Computed values

According to r2SCAN, alpha-cristobalite SiO2 (No. 92) (at 300 K) has a volumetric specific heat at constant volume of 1.71 MJ/(m³ K).
At the r2SCAN+U level, Ca2BiCrO6 (Cmc21) (at 600 K) shows a volumetric specific heat at constant volume of 2.66 MJ/(m³ K).
At the r2SCAN level, TiBiSbO6 (No. 163) (at 600 K) shows a volumetric specific heat at constant volume of 2.94 MJ/(m³ K).
At the r2SCAN+U level, CsFeF3 (C2/c) (at 300 K) shows a volumetric specific heat at constant volume of 2.31 MJ/(m³ K).